Computed values

Formula	Symmetry	System	Method	Remark	Result
Tb2Ti2O5S2	I4/mmm	Mg_Tb defect	r²SCAN with HSE06 band edges	further charges may be stable; 4f levels left out	(−1/0) acceptor level below the conduction band 1.69 eV
ordered Hf0.5Ti0.5O2	P2/c	Al_Ti defect	r²SCAN with HSE06 band edges	-	(0/+1) donor level below the conduction band 4.08 eV; (−1/0) acceptor level above the valence band 0.97 eV; (−1/0) acceptor level below the conduction band 3.86 eV